DFT results

* LaGaO3/BiAlO3 grown on BiAlO3(001): a dielectric-dependent hybrid+SOC (remark: this method failed a lab check: barrier for electrons) conduction band lineup (BiAlO3 measured from LaGaO3) -1.199 eV